First-principles data

* CrAgGeS4 (C2/m): r²SCAN cell volume (28 atoms) 595.6 Å³, volume per atom 21.27 Å³
* Al2CrNb3C2 (P3m1): PET-OMat-S (machine-learned potential) cell volume 111.8 Å³, number of formula units Z 1
* In4TeSeS2 (P3m1): DFT-LDA volume of the conventional unit cell (8 atoms) 218.9 Å³, volume per atom 27.36 Å³
* ε-iron monosilicide: GGA-PBEsol conventional cell volume 85.54 Å³, number of formula units Z 4
* KCaCl3 (Cmcm): r²SCAN+rVV10 unit cell volume (Z = 4) 537.8 Å³
* AlGaNa2Se4 (I-42m): HSE volume of the conventional unit cell 370.9 Å³, number of formula units Z 2
* α-germanium telluride: PET-OMat-S (machine-learned potential) conventional cell volume (hexagonal axes, 6 atoms) 170.1 Å³, volume per atom 28.35 Å³
* AlAg2 (Cmcm): r²SCAN unit-cell volume 197.3 Å³, number of formula units Z 4, volume per atom 16.44 Å³